Calculated properties

r2SCAN+rVV10 gives tetragonal LiSbS [P4/nmm] (remark: the crystal is unstable) an energy release (−ΔE) on reactive uptake of O₂ of 5.65 eV per molecule.